{"compound": "Ga2TeSe2", "space_group": "Cc", "method": "r2SCAN, harmonic, at constant volume", "constant-volume heat capacity at 298 K (r2SCAN, harmonic approximation) [J/(mol K)]": 118.5}
{"compound": "scheelite-type VScO₄", "space_group": "I4₁/a", "method": "r2SCAN, harmonic, at constant volume", "constant-volume heat capacity at 298 K (r2SCAN, harmonic approximation) [J/(mol K)]": 108.6}
{"compound": "SmNbB4", "space_group": "P6/mmm", "method": "r2SCAN, harmonic, at constant volume", "constant-volume heat capacity at 298 K (r2SCAN, harmonic approximation) [J/(mol K)]": 99.0}
{"compound": "triclinic In₂Be₁₅Ge₁₅N₃₂", "space_group": "P1", "method": "r2SCAN, harmonic, at constant volume", "constant-volume heat capacity at 298 K (r2SCAN, harmonic approximation) [J/(mol K)]": 960}
{"compound": "Y3Au4Zn2", "space_group": "Amm2", "method": "r2SCAN+rVV10, harmonic, at constant volume", "constant-volume heat capacity at 298 K (r2SCAN, harmonic approximation) [J/(mol K)]": 218.7}
{"compound": "orthorhombic ScSbO₄", "space_group": "Cmmm", "method": "r2SCAN, harmonic, at constant volume", "constant-volume heat capacity at 298 K (r2SCAN, harmonic approximation) [J/(mol K)]": 109.2}
{"compound": "KZnGa3P4", "space_group": "P3m1", "method": "r2SCAN, harmonic, at constant volume", "constant-volume heat capacity at 298 K (r2SCAN, harmonic approximation) [J/(mol K)]": 200.7}
{"compound": "tetragonal AgNbZr", "space_group": "P4/nmm", "method": "r2SCAN, harmonic, at constant volume", "constant-volume heat capacity at 298 K (r2SCAN, harmonic approximation) [J/(mol K)]": 72.0}
{"compound": "Rb2In2As2O", "space_group": "C2/m", "method": "r2SCAN+rVV10, harmonic, at constant volume", "constant-volume heat capacity at 298 K (r2SCAN, harmonic approximation) [J/(mol K)]": 165.2}
{"compound": "tetragonal BaO2", "space_group": "I4/mmm", "method": "r2SCAN, harmonic, at constant volume", "constant-volume heat capacity at 298 K (r2SCAN, harmonic approximation) [J/(mol K)]": 64.5, "measured": "heat capacity 67.3 J/(mol K) (298.15 K)"}
{"compound": "Mg6Ti8N7", "space_group": "P-3m1", "method": "r2SCAN, harmonic, at constant volume", "constant-volume heat capacity at 298 K (r2SCAN, harmonic approximation) [J/(mol K)]": 418}
{"compound": "hexagonal WSrSiN₄", "space_group": "P6₃", "method": "r2SCAN, harmonic, at constant volume", "constant-volume heat capacity at 298 K (r2SCAN, harmonic approximation) [J/(mol K)]": 119.7}